Calculated properties

r2SCAN meta-GGA run on La2NiZn7 (P-4m2) finished: 400–700 nm absorption cross section per volume of a sphere in water in the small-particle limit = 21 μm²/μm³, 700–1350 nm absorption cross section per volume of a sphere in water in the small-particle limit = 4.8 μm²/μm³
r2SCAN meta-GGA run on amorphous HfO2, O vacancy, mean over sites, Fermi level at the valence band's top, against O2 molecules (remark: the same calculation in HSE06 failed its lab check; a learned potential made the glass) finished: formation energy in charge state +2 = -0.97 eV, formation energy in charge state +1 = 2.67 eV, formation energy in charge state 0 = 6.10 eV, formation energy in charge state -1 = 10.21 eV, formation energy in charge state -2 = 14.26 eV
r²SCAN+rVV10 run on Cs2MgS4Si (Fddd) finished: calculated E_g = 3.8 eV
r2SCAN meta-GGA run on InTa2N2 (P-3m1) finished: D_calc = 12.45 g cm⁻³, energy above the lowest-energy combination of other phases = 350 meV per atom, crystal binding energy relative to isolated atoms = 6.31 eV per atom, total DOS at the Fermi energy = 0.35 per eV per atom